V3TiC4 (I4/mmm)
functional: r2SCAN
rms Fermi velocity: 4.22 10⁵ m/s
a-axis plasma frequency: 5.46 eV
b-axis plasma frequency: 5.46 eV
ω_p,c: 4.24 eV

Li3Cu4Al2 (P-3m1)
functional: r2SCAN
rms Fermi velocity: 9.97 10⁵ m/s
a-axis plasma frequency: 8.01 eV
b-axis plasma frequency: 8.01 eV
ω_p,c: 6.45 eV